Computed values

[PET-MAD-S 1.6 (machine-learned potential)] B2AsSb [R3m]: unit cell volume (hexagonal axes) = 190.4 Å³, number of formula units Z = 3, volume per atom = 15.87 Å³
[vdW-DF-cx] Ta2CoP [Amm2]: unit cell volume = 112.9 Å³, number of atoms in the cell = 8